Calculated properties

| Compound | Symmetry | Theory | Remark | Result |
|---|---|---|---|---|
| CeB4O6(OH)2Cl | Cc | r2SCAN+U | - | C46 -1.7 GPa |
| cubic Sc-Pd-Bi compound ScPd2Bi | Fm-3m, cubic | r2SCAN | elastically unstable | C11 101 GPa; C12 125 GPa; C44 37.5 GPa |